orthorhombic Ga3AlNP3 in Pmm2, No. 25 by GGA-PBEsol => energy of formation -0.3 eV per atom
ZrPd in Cmcm by r²SCAN => colour CIELAB (L*) 77, colour CIELAB (a*) 1, colour CIELAB (b*) 6, colour CIELAB (C*) 7
tetragonal FeNb2Ga2 in P4/mbm, No. 127 by r²SCAN => density 8.053 g/cm³, mean distance to the nearest neighbour 2.508 Å, lattice constant a 6.554 Å, lattice constant c 3.659 Å, mean distance from the Nb site to its 6 nearest neighbours 2.675 Å
orthorhombic AgHg2PO4 in Pbam, No. 55 by r²SCAN => field gradient Vzz (Ag) 6.79 ×10²¹ V/m², field gradient's asymmetry (Ag) 0.29, field gradient Vzz (P) -1.27 ×10²¹ V/m², field gradient's asymmetry (P) 0.61